First-principles data

strontium vanadium oxide (Sr2VO4) in Pna21, orthorhombic, (100)-oriented surface, top layer O, then Sr, SrO, SrO, VO, O, O, VO, SrO, SrO, Sr, O, SrO2, V, O, O, V and SrO, from the bulk band edges | HSE06 (remark: The ionisation energy lies outside the usual range, so it may be wrong) | surface electron affinity: -0.04 eV
MgHgCd2Se4 in I-42m, (101) surface, ending in half a plane of Hg over Se, from the bulk band edges | HSE06 | surface electron affinity: 5.05 eV
barium samarium cobalt oxide (BaSm2CoO5) in Immm, orthorhombic, (011)-oriented surface, top layer half a layer of Ba, then O, from the bulk band edges | HSE06 (remark: 4f levels left out) | surface electron affinity: 0.17 eV
strontium iron tantalum oxide (Sr2FeTaO6) in P21/c, monoclinic, (10-1)-oriented surface, top layer half a layer of O, then half a layer of O and O, from the bulk band edges | r2SCAN+U | surface electron affinity: 3.95 eV
titanium manganese iridium germanide (TiMnIrGe) in F-43m, cubic, (111)-oriented surface, top layer Mn, then Ge, from the bulk band edges | HSE06 | surface electron affinity: 2.18 eV
CoCu2Sr2O2Se2 (101) surface in I4/mmm, tetragonal, top layer Se, then Cu, from the bulk band edges | r2SCAN | surface electron affinity: 2.86 eV
magnesium aluminum chromium oxide (MgAlCrO4) in Imma, orthorhombic, (110)-oriented surface, top layer half a layer of Mg, then AlCrO4, from the bulk band edges | HSE06 | surface electron affinity: 1.12 eV
Al2NP (110) surface in Pmc21, orthorhombic, 6.0 Å thick | HLE17 | surface electron affinity: 3.89 eV
CaHI in P4/nmm, (001) surface, ending in I over Ca, from the bulk band edges | r2SCAN+rVV10 | surface electron affinity: 2.82 eV
orthorhombic perovskite barium plutonate (010) surface, top layer O, then Pu, from the bulk band edges | r2SCAN | surface electron affinity: 2.31 eV
CrGeO4 (110) surface in I41md, tetragonal, 8.8 Å thick | HSE06 (remark: doubtful) | surface electron affinity: 7.97 eV
Co2V2O7 in C2/m, (010) surface, 12.7 Å film | r2SCAN+rVV10 | surface electron affinity: 4.92 eV